Computed values

## CoAu2Zn5, (100) film, about 8 Å thick (on the ordered crystal's own axes)
r2SCAN results
work function φ: 4.4 eV

## Cs2RbCrCl6 in Fm-3m
r²SCAN+U+rVV10 results
electron effective mass mn* (density of states): 12 m₀
effective DOS Nc (T = 300 K): 9.8e+20 cm^-3
energy separation to the next conduction band of the same spin: 0.00 eV
hole effective mass mh*: 17 m₀
DOS effective mass m*_DOS (holes): 20 m₀
effective valence band density of states (300 K): 2.2e+21 cm^-3

## low quartz (silica), oxygen-site carbon next to oxygen-site nitrogen
PBE0 results
remark: C_O–N_O(+3) may not be converged; the host may rearrange around C_O–N_O(+3)
Eb for (C_O-N_O)^{•••} from C_O^{••} + N_O^{•} (positive = bound): 3.11 eV

## AgCu2PS4 in Pmn21, Nd on Ag's site
r²SCAN with HSE06 band edges results
remark: further charges may be stable
photoluminescence linewidth at room temperature for recombination of a conduction-band electron with the defect in charge state +2: 0.33 eV

## FePt on Ge(001)
r²SCAN with HSE06 band edges results
remark: this method failed its lab check
n-SBH: 0.68 eV
p-SBH: -0.03 eV

## MnFePd6(001) in P4/mmm
r2SCAN results
surface energy γ: 1.7 J/m²

## NbC/CdSe (10-10)
r²SCAN with HSE06 band edges results
remark: this method failed a lab check: a barrier's change between two contacts on one III–V crystal; this method failed a lab check: a barrier's change between two nitrides or other such compounds on Si or Ge
n-SBH: -0.479 eV
p-SBH: 1.89 eV

## K5H4Cl in Immm
PBEsol results
remark: without LO-TO splitting
ω_max(Γ): 715 cm^-1

## AlN in Fm-3m, S on N's site
HSE06 results
ε(+/0) − Ev: 5.31 eV
Ec − ε(+/0): 0.75 eV
ε(0/-) − Ev: 5.77 eV
Ec − ε(0/-): 0.29 eV

## Cu2O, Na migration by the interstitial mechanism, cuprite, charge +1
HSE06 results
remark: this method missed its lab check
3D migration barrier: 0.18 eV

## Gd2S3-type yttrium oxide in Pnma
r2SCAN results
one-dimensional r.m.s. amplitude of vibration of yttrium atoms at 298 K: 0.066 Å
one-dimensional r.m.s. amplitude of vibration of oxygen atoms at 298 K: 0.081 Å

## nickel orthotitanate (Ni2TiO4) in Fd-3m, (100)-oriented surface, terminated by half a plane of Ni2O4, with Ti beneath
r²SCAN+U results
energy of filled surface states above the top of the valence band: 0.11 eV
energy of the lowest unoccupied surface state below the CBM: 0.24 eV
isotropic surface stress f (tensile positive): -0.5 N/m

## beryllium telluride (BeTe) in P-3m1
B3PW91 results
computed energy gap: 3.0 eV
expt.: BeTe (F-43m): band gap = 2.8 eV

## KZn(CO3)F in P-6c2, holes
r²SCAN + spin-orbit coupling results
Seebeck coefficient S at T = 600 K and doping concentration 1e+18 cm⁻³: 792 μV/K
Seebeck coefficient S at T = 600 K and doping concentration 1e+19 cm⁻³: 593 μV/K
Seebeck coefficient S at T = 600 K and doping concentration 1e+20 cm⁻³: 396 μV/K
Seebeck coefficient S at T = 600 K and doping concentration 1e+21 cm⁻³: 204 μV/K

## VSi2P4 in R3m
r2SCAN results
density ρ: 2.86 g/cc
decomposition energy (negative if stable): 45 meV/atom
atomisation energy per atom: 4.28 eV/atom

## Pt3C in C2/m
r2SCAN results
density ρ: 18.10 g/cc
decomposition energy (negative if stable): 91 meV/atom
atomisation energy per atom: 6.07 eV/atom
N(EF): 0.77 per eV per atom

## 2D heterostructure GaS/BiI3
r²SCAN+rVV10 results
E_bind: 10.30 meV/Å^2
d_int: 3.62 Å
interface dipole barrier: 0.006 eV

## Pb2ZrTiO6 in R3m, Fe on Ti's site
r²SCAN with HSE06 band edges results
remark: further charges may be stable
ε(+/-) − Ev: 0.93 eV
Ec − ε(+/-): 2.96 eV
ε(-/2-) − Ev: 3.02 eV
Ec − ε(-/2-): 0.86 eV

## Zr3Pd3Zn2Al in Amm2, neutral interstitial palladium, 27-atom cell, from the pure elements
r²SCAN+SOC results
remark: doubtful: it includes the strain energy of another functional's geometry
E_form: 1.1 eV

## GdPt2In, thin (10-10)-oriented layer, about 8 Å thick, with Y for the outermost Gd
r2SCAN results
work function φ: 3.9 eV

## Tb2O(SeO3)2 in P4_2/ncm
r2SCAN results
conduction-band effective mass parallel to the ab plane: 2.5 m₀
electron m* (∥ c): 0.78 m₀

## Ag6Mo2O7ClF3 in P3m1, n-type carriers
HSE06 + spin-orbit coupling results
Seebeck coefficient S at T = 900 K and doping concentration 1e+18 cm⁻³: -640 μV/K
Seebeck coefficient S at T = 900 K and doping concentration 1e+19 cm⁻³: -442 μV/K
Seebeck coefficient S at T = 900 K and doping concentration 1e+20 cm⁻³: -250 μV/K
Seebeck coefficient S at T = 900 K and doping concentration 1e+21 cm⁻³: -89 μV/K

## NbPt8Zn2 in C2/m
r2SCAN results
electron occupation of the 4d subshell per niobium atom: 4.0
centre of gravity of the occupied Nb 4d states with respect to the Fermi energy: -3.59 eV
electron occupation of the 5d subshell per platinum atom: 9.0
centre of gravity of the occupied Pt 5d states with respect to the Fermi energy: -3.45 eV
electron occupation of the 3d subshell per zinc atom: 10
centre of gravity of the occupied Zn 3d states with respect to the Fermi energy: -7.28 eV

## Zr2Ni3Zn9 in C2/c
r2SCAN results
electron occupation of the 4d subshell per zirconium atom: 3.7
centre of gravity of the occupied Zr 4d states with respect to the Fermi energy: -2.01 eV
electron occupation of the 3d subshell per nickel atom: 9.0
centre of gravity of the occupied Ni 3d states with respect to the Fermi energy: -1.74 eV
electron occupation of the 3d subshell per zinc atom: 10
centre of gravity of the occupied Zn 3d states with respect to the Fermi energy: -7.36 eV

## vacancy-ordered double perovskite cesium hexabromopalladate(IV) in Fm-3m
r²SCAN+rVV10 results
average Bader charge of Cs: 0.84 e
average Bader charge of Pd: 0.72 e
average Bader charge of Br: -0.40 e

## YZr4Zn5 in P4/mmm
r2SCAN results
plasma energy: 2.14 eV
square root of the mean-square Fermi velocity: 2.82 ×10⁵ m/s
product of resistivity and mean free path: 33.4 ×10⁻¹⁶ Ω m²
smallest principal plasma frequency: 1.44 eV
largest principal value of ωp: 2.42 eV
ρλ along the most favorable axis: 26.8 ×10⁻¹⁶ Ω m²

## Be3ZnTe3S in R3m, Cm order with 50% unlike pairs
HSE06 results
mean atomic volume: 22 Å3/atom

## Bi8Se9 in R-3m
r²SCAN+rVV10 results
bulk modulus B: 35 GPa

## BaFeCr2O8 in P-1
r²SCAN+U results
elastic stiffness constant C44: 31.9 GPa
elastic stiffness constant C55: 29.2 GPa
elastic stiffness constant C66: 26.5 GPa
elastic stiffness constant C14: 5.7 GPa
elastic stiffness constant C15: -3.1 GPa
elastic stiffness constant C16: -0.1 GPa

## BaVSbO6 in P312
PBEsol results
formation energy per atom: -2.2 eV/atom

## LaNiPtSn2 in P21/m
r2SCAN results
formation energy per atom: -0.8 eV/atom

## BiMg3Al5Te9 in Pm
HSE06 results
computed energy gap: 1.3 eV